Calculated properties

With r2SCAN with HSE06 band edges, we obtain for La_{i} in LaTa3O9 in C2/m (remark: further charges may be stable; Its formation energy is below zero at every Fermi level, so either the crystal takes up this defect in bulk, or a competing phase that would limit it isn't listed) a trap level Et − Ev (3+/2+) of 3.78 eV, a trap depth Ec − Et (3+/2+) of 0.01 eV, a trap level Et − Ev (2+/+) of 3.79 eV, a trap depth Ec − Et (2+/+) of 0.00 eV, a trap level Et − Ev (+/0) of 3.79 eV and a trap depth Ec − Et (+/0) of 0.00 eV.